{"formula": "Bi3 Sb1 Te6", "sg": "R-3m", "xc": "r²SCAN+rVV10 and r²SCAN", "electron Fröhlich coupling constant": 0.280, "electron polaron binding energy [meV]": 4.1, "e⁻ polaron eff. mass [m₀]": 0.13, "hole–LO-phonon Fröhlich coupling αh": 0.304, "binding energy of the hole polaron [meV]": 4.4, "polaronic hole mass [m₀]": 0.16}
{"formula": "KNaNdTaO5", "sg": "P4/nmm", "xc": "r2SCAN meta-GGA", "electron Fröhlich coupling constant": 3.79, "electron polaron binding energy [meV]": 199, "e⁻ polaron eff. mass [m₀]": 2.2, "hole–LO-phonon Fröhlich coupling αh": 6.36, "average energy of the polar longitudinal-optic modes [meV]": 50}